Computed values

r2SCAN meta-GGA predicts that ZrCuAuAl [P63mc] has a real part ε_1 of the complex permittivity for 633 nm light of 10 and an imaginary part of the relative permittivity at 633 nm of 18.

r2SCAN meta-GGA predicts that Cu4GaGe (copper gallium germanide) [Cmcm, No. 63] has an ε_2^inter(0.5 eV) of 111, an ε_2^inter(0.75 eV) of 61, an ε_2^inter(1 eV) of 35, an ε_2^inter(1.25 eV) of 25, an ε_2^inter(1.5 eV) of 23 and an ε_2^inter(2 eV) of 15.

r2SCAN meta-GGA gives Ca2RhIr4B4 (calcium rhodium iridium boride) [Fmmm, No. 69] a lightness (L*) of 75, an a* (CIELAB colour) of -2, a color parameter b* of 4 and a colour coordinate C* (CIELAB) of 4.

r2SCAN meta-GGA gives intermetallic Mn2CoAu [P4/mmm, No. 123] a V_zz at the Mn nucleus of 1.18 ×10²¹ V/m², an EFG asymmetry parameter η at the Mn site of 0.00, an unsigned quadrupole coupling constant (QCC) of Mn of 9.39 MHz, a max. NQR freq. (Mn) of 2.82 MHz, a V_zz at the Co nucleus of 2.82 ×10²¹ V/m² and an EFG asymmetry parameter η at the Co site of 0.00.

r2SCAN+rVV10 predicts that Ba2YSe3 [C2/m] (at 300 K) (remark: metallic, and in good metals electrons carry most of the heat; the lattice part leaves out scattering by electrons, so may be too high) has a phonon thermal conductivity along the a axis of 5.9 W m⁻¹ K⁻¹, a lattice thermal conductivity along the b axis of 5.4 W m⁻¹ K⁻¹ and a lattice thermal conductivity along the c axis of 5.6 W m⁻¹ K⁻¹.

r2SCAN meta-GGA predicts that the (20-25) surface of intermetallic Ti2NbMo2 [R-3m, No. 166] has a γ_surf of 2.6 J m⁻².

r2SCAN shifted to the HSE06 gap gives Cs2Cd2O3 [P21/c] a calculated E_onset − E_g of 0.08 eV, a direct-transition absorption onset at α = 10 × 10⁴ cm⁻¹ of 3.23 eV, a direct absorption coefficient at 589 nm of 0.00 per μm and a η_max of an ideal 0.5 μm thick solar cell (direct transitions only) of 18.2 %.

HSE06 hybrid DFT gives Ti2AlN [P63/mmc] (-1% biaxial strain in the (0001) plane) a lowest zone-centre optic mode frequency (negative when imaginary) of 110.3 cm-1.

r2SCAN+U predicts that Bi3Mn2Sb3O14 [R-3m] has an electron DOS effective mass of 0.38 m_0, an effective density of states in the conduction band at 300 K of 5.9e+18 cm⁻³, an energy offset of the next same-spin conduction band of 0.67 eV, a spin splitting between the conduction band edges of 0.21 eV, a hole effective mass m_h* of 3.0 m_0 and a hole DOS mass m_dh of 3.3 m_0.

r2SCAN meta-GGA gives the 99Ru Mössbauer resonance in FeRuP (iron ruthenium phosphide) [Pnma, No. 62] an isomeric shift of ruthenium referred to Ru metal of -0.61 mm/s, a nuclear quadrupole coupling constant of ruthenium of -0.34 mm/s, a V_zz at the Ru nucleus of -4.42 ×10²¹ V/m² and an EFG asymmetry parameter η at the Ru site of 0.86.

r2SCAN meta-GGA predicts that Sc5Si3 [P63/mcm] has a ħω_p of 1.8 eV, a root-mean-square Fermi velocity of 0.20 ×10⁶ m/s, a spin-summed Fermi-level DOS of 0.62 per eV per atom, an electron-phonon interaction constant λ_el-ph of 0.28, a transport electron-phonon coupling constant of 0.33 and a median phonon energy weighted by α_tr²F(ω)/ω of 21 meV.

r2SCAN meta-GGA gives WSr4N4Cl2 [P21/m, No. 11] a calculated minimum vertical band gap in the presence of SOC of 2.69 eV.

r2SCAN meta-GGA gives Ta2O9Se2 [P21/c, No. 14] an effective mass of holes in the [10−1] direction of 9.5 m_0, a m_h* (22° from a*) of 11 m_0 and a m*_h,b of 13 m_0.

r2SCAN meta-GGA predicts that the (01-18) surface of calcite-type AlBO3 [R-3c] (ending in O over AlBO, from the bulk band edges) has a surface EA of 1.1 eV.

r2SCAN+rVV10 predicts that TlBaGaTe5 (thallium barium gallium telluride) [I4/mcm, No. 140] has a G of 15 GPa and a Young's modulus of elasticity of 38 GPa.

r2SCAN+rVV10 gives KNaCeSe3 (potassium sodium cerium selenide) [P21/m, No. 11] an E_hull of 45 meV per atom, a cohesive energy per atom of 4.08 eV/atom and a crystal density of 4.28 g/cm^3.